Computed values

crystal	space group	case	theory	remark	result	experiment
LaRu2RhB2	Cmmm	-	PET-OMat-S (machine-learned potential)	-	cell volume per atom 13.7 Å³/atom	-
In2SrAs	Amm2	-	r2SCAN+rVV10	-	ε1 at 633 nm 1.8; imaginary part of the dielectric function at 633 nm 17	-
beta-tungsten oxide (W10O29)	-	-	PBE+U	-	E_form -2.21 eV atom⁻¹	formation enthalpy -16200 kJ/mol for W20O58 (monoclinic)
aluminum arsenate (AlAsO4)	I-4	(112)-oriented surface, terminated by half a layer of O, with 2 O and AlAs beneath and, on the other side, terminated by half a layer of O, with AlAs beneath	DFT (r2SCAN)	-	surface energy averaged over both terminations 1.21 J m-2; position of filled surface states above the valence band edge 2.04 eV; mean tensile surface stress averaged over in-plane directions -0.2 N/m	-
AlInLaGe2	P3m1	-	MS0	doubtful: it includes the strain energy of another functional's geometry	E_form -0.42 eV atom⁻¹	-
V4Cu9O18Cl2	P-1	-	DFT (r2SCAN)	-	effective electron mass at 10° to the a direction 3.0 mₑ; me* at 16° from [110] 15 mₑ	-
AcLiTeO5	C2/c	-	DFT (r2SCAN)	-	energy offset between the first and second valence bands 0.11 eV	-
CeLi2KBr6	R3	-	r2SCAN+U	-	μ_0M_s 0.038 T	-
sodium orthosilicate (Na4SiO4)	P-1	-	DFT (r2SCAN)	-	vibrational frequency with the highest IR intensity 903 1/cm; integrated intensity of the strongest infrared absorption band 648 km/mol; sum of infrared (IR) band intensities 3343 km/mol; highest polar longitudinal optical phonon frequency 976 1/cm	-
Fe5Sc	F-43m	-	DFT (r2SCAN)	-	nearest-neighbour Fe–Fe distance 2.41 Å; NN Sc–Fe separation 2.83 Å	-
Rb3Zn2NiF9	P-3m1	-	hybrid DFT (HSE06)	-	computed E_gap 6.32 eV	-
Pb2AgNaBr6	R3	-	r2SCAN+rVV10	-	NN Ag–Br separation 2.81 Å; NN Na–Br separation 2.87 Å; NN Pb–Br separation 3.02 Å	-
In3Au4MgBa2	P-4m2	-	DFT (r2SCAN)	-	n(In 5p) per atom summed over filled states 2.6; centre of gravity of the occupied In 5p states with respect to the Fermi energy -2.54 eV	-
CuLiCO3	P21/c	Mg_Li	hybrid DFT (HSE06)	-	charge-state transition level (+/-) referenced to the VBM 2.35 eV; charge-state transition level (+/-) under the CBM 1.21 eV	-
Au2Sc8C3N3	P-3m1	-	DFT (r2SCAN)	-	n(Sc 3d) per atom summed over filled states 1.7; centre of gravity of the occupied Sc 3d states with respect to the Fermi energy -2.72 eV; n(Au 5d) per atom summed over filled states 9.7; centre of gravity of the occupied Au 5d states with respect to the Fermi energy -5.05 eV; n(C 2p) per atom summed over filled states 3.4; centre of gravity of the occupied C 2p states with respect to the Fermi energy -1.53 eV	-
ZnBeSi2P4	I-4	O_P, at the chemical potential limit most favorable to the defect	r2SCAN with HSE06 band edges	-	defect formation energy ΔHD,q (q = +1, EF = EV) 1.72 eV; defect formation energy ΔHD,q (q = 0, EF = EV) 3.11 eV; defect formation energy ΔHD,q (q = -1, EF = EV) 4.51 eV; defect formation energy ΔHD,q (q = -2, EF = EV) 7.21 eV	-
Ga10NiY3	Pmmm	-	DFT (r2SCAN)	-	mean Bader effective charge QB of Y 1.64 e; mean Bader effective charge QB of Ni -0.61 e; mean Bader effective charge QB of Ga -0.43 e	-
AlTiLaGe2	I-4m2	-	DFT (r2SCAN)	-	unscreened free-carrier plasma energy ħω_p 2.09 eV; lowest unscreened intraband plasma energy over electric-field directions 1.94 eV; lowest volume plasmon energy Ep 15.03 eV; solar absorptance αs (opaque) 48 %; T_lum (film thickness 10 nm) 26 %; width of the photon-energy range with hyperbolic dispersion 0.00 eV	-
AuO2F	C2221	-	hybrid DFT (HSE06)	-	computed direct gap Eg^dir 2.25 eV; computed band gap with SOC 1.82 eV; computed smallest same-k valence-to-conduction gap with SOC 2.17 eV	-
laurionite-type barium hydroxide iodide	-	(001)-oriented surface, I-terminated, with H beneath	r2SCAN+rVV10	-	out-of-plane displacement of outer iodine atoms (positive away from the slab centre) -0.02 Å	-
AlPt2TiCa	I-4m2	-	r2SCAN+SOC	doubtful: it includes the strain energy of another functional's geometry	E_form -1.01 eV atom⁻¹	-
BaSrAs2O6	Cm	-	DFT (r2SCAN)	-	onset of the high-absorption region (α ≥ 10/μm) 2.477 eV; 589 nm reflectivity 18.04 %; refractive index n (λ = 589 nm) 2.476; 589 nm extinction coefficient 0.009; refractive index n (λ = 193 nm) 2.138; 193 nm extinction coefficient 0.410	-
C12H10CuN6S2	C2/c	-	r2SCAN+rVV10	-	n(H 1s) per atom summed over filled states 0.6; DOS-weighted average of E − E_VBM over occupied H 1s states -7.01 eV; n(S 3p) per atom summed over filled states 4.3; DOS-weighted average of E − E_VBM over occupied S 3p states -2.48 eV	-
Cu2Bi2O2TeSe	P4mm	mobile electrons	HSE06 with spin–orbit coupling	-	largest ratio of power factor to scattering time at 600 K 26 ×10¹⁰ W/(m K² s); largest ratio of power factor to scattering time at 900 K 47 ×10¹⁰ W/(m K² s)	-